Simulation summary

Formula & Space group & Method & Result \\
\hline
Sr$_{2}$ZrTiO$_{6}$ & I4/m & rigid-ion Morse (force field) & cell volume V 262.0 Å³; number of formula units Z 2; volume per atom 13.10 Å³ \\
Mg$_{3}$CuZn$_{2}$ & Cmcm & r²SCAN & cell volume V (24 atoms) 413.5 Å³; volume per atom 17.23 Å³ \\
In4P2AsSb & Amm2 & PET-OMat-S (machine-learned potential) & cell volume V 474.6 Å³; number of atoms in the cell 16 \\
PtNiSi$_{2}$ & Pmn2$_{1}$ & GGA-PBE & cell volume V 111.5 Å³; number of atoms in the cell 8 \\
Fe$_{3}$Ir$_{4}$Si & I4/mmm & PET-OMat-S (machine-learned potential) & cell volume V (16 atoms) 212.1 Å³ \\
Ti$_{4}$Fe$_{5}$Ga & P4/mmm & r²SCAN & cell volume V (10 atoms) 124.5 Å³; volume per atom 12.45 Å³ \\
Ru$_{3}$Rh$_{3}$H$_{4}$ & R-3m & r²SCAN & cell volume V (hexagonal axes) 273.9 Å³; number of atoms in the cell 30 \\
BeCu$_{2}$GeTe$_{4}$ & I-42m & GGA-PBEsol & cell volume V 401.5 Å³; number of atoms in the cell 16 \\
MgZn$_{5}$Se$_{3}$Te$_{3}$ & P3m1 & GGA-PBEsol & cell volume V 309.8 Å³; number of formula units Z 1 \\
Nb4VSn2Si & I4/mcm & GGA-PBE & cell volume V (32 atoms) 565.8 Å³; volume per atom 17.68 Å³ \\
AgSn & P2/m & PBEsol+D3(BJ) & cell volume V (Z = 3) 120.8 Å³ \\
Lu$_{2}$Hf$_{3}$N$_{6}$ & C2/m & GGA-PBEsol & cell volume V 286.9 Å³; number of formula units Z 2 \\